Computed values

| Crystal | Theory | Remark | Electronic dielectric constant | Static dielectric constant |
|---|---|---|---|---|
| a-Si35.1Y2.2O40.7N21.9 | r2SCAN+rVV10 | a learned potential made the glass | 2.92 | 6.48 |
| amorphous indium-germanium-tellurium (12 at.% In, 17 at.% Ge and 71 at.% Te) | r2SCAN+rVV10 | a learned potential made the glass | 16.1 | 38.2 |